Simulation summary

4H-SiC (P63mc), Si on C's site next to interstitial H by r²SCAN => metastable (1+/0) thermodynamic transition level above the valence band edge 1.72 eV, metastable (0/1−) thermodynamic transition level above the valence band edge 1.20 eV
beta-Ga2O3 (C2/m, No. 12), C-vacancy pair (CO–VO) by r²SCAN (remark: the host may rearrange around C_O–v_O(+4)) => metastable (5+/4+) thermodynamic transition level above the valence band edge 0.35 eV, metastable (4+/3+) thermodynamic transition level above the valence band edge 1.35 eV
β-Si3N4 (P6_3/m, No. 176), Al-Ge pair (AlSi–GeSi) by r²SCAN (remark: Al_Si–Ge_Si(-3) has rearranged away from the named sites; some electrons of Al_Si–Ge_Si(-3) may be the host's own) => metastable (2−/3−) thermodynamic transition level above the valence band edge 3.30 eV
hexagonal La2O3 (P-3m1, No. 164), C dopant on a La site (CLa) by PBE0 (remark: C_La can rearrange into a lower defect) => metastable (1−/2−) thermodynamic transition level above the valence band edge 4.85 eV
zinc-blende CdTe (F-43m), P on Te's site next to a vacancy of Te by HSE06 (remark: the host may rearrange around P_Te–v_Te(-1)) => metastable (0/1−) thermodynamic transition level above the valence band edge 0.85 eV, metastable (0/1−) thermodynamic transition level below the conduction band edge 0.66 eV
zircon (ZrSiO4), oxygen–silicon divacancy (VO–VSi) by HSE06 (remark: the host may rearrange around v_O–v_Si(+1); v_O–v_Si can rearrange into a lower defect) => metastable (1+/0) thermodynamic transition level above the valence band edge 2.59 eV, metastable (1+/0) thermodynamic transition level below the conduction band edge 3.86 eV
HfZrO4 (hafnium zirconium oxide) (Pc, No. 7), vacancy-H pair (V_O–H_i), ordered alloy structure by HSE06 => metastable (3+/2+) thermodynamic transition level above the valence band edge 3.73 eV, metastable (3+/2+) thermodynamic transition level below the conduction band edge 1.85 eV
alpha-Al2O3 (R-3c), C on Al's site next to Mg on Al's site by r²SCAN (remark: C_Al–Mg_Al(-4) has rearranged away from the named sites; the host may rearrange around C_Al–Mg_Al(-4); C_Al–Mg_Al(-4) may not be converged) => metastable (3−/4−) thermodynamic transition level above the valence band edge 5.60 eV
monoclinic ZrO2 (P2_1/c, No. 14), C-Nb pair (CO–NbZr) by r²SCAN => metastable (4+/3+) thermodynamic transition level above the valence band edge 1.70 eV, metastable (3+/2+) thermodynamic transition level above the valence band edge 1.83 eV, metastable (2+/1+) thermodynamic transition level above the valence band edge 2.10 eV, metastable (1+/0) thermodynamic transition level above the valence band edge 1.99 eV, metastable (0/1−) thermodynamic transition level above the valence band edge 1.79 eV
hafnon (HfSiO4), Si monovacancy (VSi) by r²SCAN (remark: v_Si can rearrange into a lower defect) => metastable (1−/2−) thermodynamic transition level above the valence band edge 2.42 eV, metastable (2−/3−) thermodynamic transition level above the valence band edge 1.89 eV
wurtzite ZnO, N-N pair (NO–NO) by PBE0 => metastable (2+/1+) thermodynamic transition level above the valence band edge 2.20 eV
cubic Y2O3 (Ia-3, No. 206), Al-O pair (Al_Y–O_i) by HSE06 => metastable (1−/2−) thermodynamic transition level above the valence band edge 1.62 eV, metastable (1−/2−) thermodynamic transition level below the conduction band edge 4.04 eV
quartz-type GeO2, Al-Y pair (AlGe–YGe) by r²SCAN (remark: Al_Ge–Y_Ge can rearrange into a lower defect) => metastable (1+/0) thermodynamic transition level above the valence band edge -0.46 eV
cubic diamond (C), Be-C pair (Be_C–C_i) by HSE06 => metastable (1−/2−) thermodynamic transition level above the valence band edge 4.34 eV, metastable (1−/2−) thermodynamic transition level below the conduction band edge 0.96 eV
InGaZnO4 (P2/m), Al on Ga's site next to a vacancy of Ga, an ordered alloy by r²SCAN (remark: the host may rearrange around Al_Ga–v_Ga(0); Al_Ga–v_Ga can rearrange into a lower defect) => metastable (0/1−) thermodynamic transition level above the valence band edge 0.33 eV
monoclinic HfO2, Lu-S pair (LuHf–SO) by r²SCAN (remark: Lu_Hf–S_O(+7) may not be converged; a level of Lu_Hf–S_O may be missing) => metastable (7+/6+) thermodynamic transition level above the valence band edge 0.49 eV
BN (F-43m, No. 216), C-C pair (CB–CB) by HSE06 => metastable (1−/2−) thermodynamic transition level above the valence band edge 5.11 eV, metastable (1−/2−) thermodynamic transition level below the conduction band edge 0.69 eV, metastable (2−/3−) thermodynamic transition level above the valence band edge 5.76 eV, metastable (2−/3−) thermodynamic transition level below the conduction band edge 0.03 eV
zinc blende ZnSe, Li-H pair (Li_Zn–H_i) by r²SCAN => metastable (1−/2−) thermodynamic transition level above the valence band edge 1.19 eV
alpha-quartz SiO2 (P3_221, No. 154), N-Na pair (N_O–Na_i) by HSE06 (remark: the host may rearrange around N_O–Na_i(-2); some electrons of N_O–Na_i(-2) may be the host's own) => metastable (1−/2−) thermodynamic transition level above the valence band edge 6.75 eV, metastable (1−/2−) thermodynamic transition level below the conduction band edge 1.04 eV
wurtzite AlN (P63mc), Ge on Al's site next to Sc on Al's site by HSE06 => metastable (1+/0) thermodynamic transition level above the valence band edge 4.88 eV, metastable (1+/0) thermodynamic transition level below the conduction band edge 0.72 eV, metastable (0/1−) thermodynamic transition level above the valence band edge 4.34 eV, metastable (0/1−) thermodynamic transition level below the conduction band edge 1.26 eV
cubic Sc2O3 (Ia-3, No. 206), vacancy-H pair (V_Sc–H_i) by HSE06 => metastable (0/1−) thermodynamic transition level above the valence band edge 1.51 eV, metastable (0/1−) thermodynamic transition level below the conduction band edge 4.19 eV, metastable (1−/2−) thermodynamic transition level above the valence band edge 1.48 eV, metastable (1−/2−) thermodynamic transition level below the conduction band edge 4.21 eV, metastable (3−/4−) thermodynamic transition level above the valence band edge 4.27 eV, metastable (3−/4−) thermodynamic transition level below the conduction band edge 1.43 eV
cubic GaP, Te-vacancy pair (TeP–VP) by r²SCAN (remark: Te_P–v_P can rearrange into a lower defect) => metastable (2+/1+) thermodynamic transition level above the valence band edge 0.63 eV, metastable (1+/0) thermodynamic transition level above the valence band edge 0.43 eV
zinc-blende AlAs (F-43m), Be on Al's site next to a vacancy of As by HSE06 => metastable (2+/1+) thermodynamic transition level above the valence band edge 0.84 eV, metastable (2+/1+) thermodynamic transition level below the conduction band edge 1.25 eV, metastable (1+/0) thermodynamic transition level above the valence band edge 0.49 eV, metastable (1+/0) thermodynamic transition level below the conduction band edge 1.60 eV
rock salt MgO, N-vacancy pair (NO–VO) by r²SCAN => metastable (4+/3+) thermodynamic transition level above the valence band edge -1.07 eV, metastable (3+/2+) thermodynamic transition level above the valence band edge -0.51 eV